With v2-sregTM, we obtain for CdCoOS (P4/nmm) (remark: another spin order may be lower) a magnetic moment of 0.79 μB/formula unit.